First-principles data

Ga3BN4 in P-43m; B3LYP; cell volume V (Z = 1) 80.02 Å³; volume per atom 10.00 Å³
BiSc(BO3)2 in R-3; r2SCANh; conventional cell volume (hexagonal axes, 30 atoms) 340.2 Å³
2H-VS2; DFT (LDA) (remark: doubtful); unit cell volume (6 atoms) 95.25 Å³
monoclinic CsK3Pb2O6 in Pm, no. 6; SevenNet-0 (machine-learned potential); unit cell volume 252.2 Å³; number of atoms in the cell 12
tetragonal HgCdSeTe in I-4m2, no. 119; Stillinger-Weber (force field); unit cell volume 985.1 Å³; number of atoms in the cell 32
galena (PbS) in Fm-3m, no. 225; r2SCAN+rVV10; conventional cell volume 209.9 Å³; number of formula units Z 4
trigonal ScCu2GaO4 in P-3m1, no. 164; PBE+U; cell volume V 98.77 Å³; number of formula units Z 1
triclinic HfScAu8Zn2 in P-1, no. 2; r2SCAN+SOC; conventional cell volume 207.7 Å³; number of formula units Z 1; volume per atom 17.31 Å³
tetragonal Sc2CrPd9 in P4/mmm, no. 123; PET-OMat-S (machine-learned potential); cell volume 188.0 Å³; number of formula units Z 1
monoclinic RhTaO4 in P2/c, no. 13; DFT-HSE06; unit cell volume 131.3 Å³; number of formula units Z 2
orthorhombic Hf5NbPd4Al6 in Amm2, no. 38; DFT-r2SCAN; unit cell volume (Z = 2) 575.8 Å³
rhombohedral Zr2CSb in R-3m, no. 166; LAK; unit cell volume (hexagonal axes, Z = 3) 225.9 Å³
triclinic AgHBr3 in P-1, no. 2; r2SCAN+rVV10; unit cell volume (Z = 2) 243.9 Å³; volume per atom 24.39 Å³
monoclinic CuBr2 in C2/m, no. 12; rev-vdW-DF2; unit cell volume 149.3 Å³; number of formula units Z 2; volume per atom 24.88 Å³
monoclinic As2SeSCl2 in Pm, no. 6; DFT (LDA); cell volume (Z = 1) 133.1 Å³
rhombohedral Ba4CaMn2MoO12 in R3m, no. 160; r2SCAN+U; cell volume V (hexagonal axes) 863.4 Å³; number of formula units Z 3
orthorhombic CsPd2F5 in Imma, no. 74; r2SCAN+rVV10; cell volume (32 atoms) 533.4 Å³; volume per atom 16.67 Å³
LuSc3Al8 in R3m; DFT-r2SCAN; unit cell volume (hexagonal axes, 36 atoms) 657.0 Å³
La3Al2Sn2 in Immm; MACE-MPA-0 (machine-learned potential); volume of the conventional unit cell (Z = 2) 405.0 Å³
monoclinic SnGeSeTe in Pm, no. 6; DFT (LDA); unit-cell volume 203.3 Å³; number of formula units Z 2
Na4PdPtH4 in P4/mmm; DFT-r2SCAN; unit cell volume 141.6 Å³; number of atoms in the cell 10
KNbWO6 in Cc; DFT-r2SCAN; unit cell volume (36 atoms) 567.4 Å³; volume per atom 15.76 Å³
hexagonal Ti4AlSnC2 in P-6m2, no. 187; DFT-r2SCAN; unit cell volume (8 atoms) 115.2 Å³; volume per atom 14.40 Å³
tetragonal RaCdBiP in P4/nmm, no. 129; r2SCAN+rVV10; cell volume V (Z = 2) 245.5 Å³
orthorhombic Ca2ThTe4 in Cmmm, no. 65; DFT-r2SCAN; unit cell volume 522.0 Å³; number of atoms in the cell 14
Mn3Ge2 in R-3m; DFT-r2SCAN; conventional cell volume (hexagonal axes, 30 atoms) 452.4 Å³
hexagonal ScInO3 in P6_3/mmc, no. 194; DFT (LDA); unit cell volume 124.6 Å³; number of formula units Z 2
SrLaSn8 in Amm2; MACE-MPA-0 (machine-learned potential); volume of the conventional unit cell (20 atoms) 572.6 Å³
Ta2Ti2CN3 in Pmm2; DFT-PBE; unit cell volume (8 atoms) 82.93 Å³
Mg2CdZnSe4 in Amm2; PET-OMAD-S (machine-learned potential); conventional cell volume (16 atoms) 410.8 Å³
C40 CrSi2 in P6_222, no. 180; MACE-MPA-0 (machine-learned potential); unit cell volume 107.1 Å³; number of atoms in the cell 9
trigonal TlAlW2O8 in P-3m1, no. 164; r2SCAN+rVV10; cell volume (Z = 1) 193.4 Å³